[PBEsol+DMFT] VSn3Se8 [P-3m1]: γ = 54.00 mJ/(mol K²)
[PBEsol+DMFT] CaRh2GeP [I4mm]: γ = 6.650 mJ/(mol K²)